formula	space group	theory	result
cubic OsTcNb2	Fm-3m, no. 225	revTPSS	net moment 0.00 μB per formula unit
Ba4Ti3Si(BO3)8	R-3c	r2SCAN+rVV10	net magnetic moment per formula unit 0.00 μB
rhombohedral Ti2NH	R-3m, no. 166	r2SCAN	net moment 0.00 μB per formula unit
monoclinic Mn3LiAsTe2	P2_1/m, no. 11	r2SCAN	total spin moment 0.00 μB/formula unit
tetragonal Mo8GeSi15	P4mm, no. 99	r2SCAN	total spin moment per formula unit 0.00 μB
orthorhombic BiAg5Se4	Cmc2_1, no. 36	r2SCAN+D4	total magnetic moment 0.00 μB/formula unit
tetragonal CsN3	I4/mcm	HSE06	net moment 0.00 μB/formula unit
monoclinic NbLu2LiO6	P2_1/c, no. 14	HSE06	net moment 0.00 μB/formula unit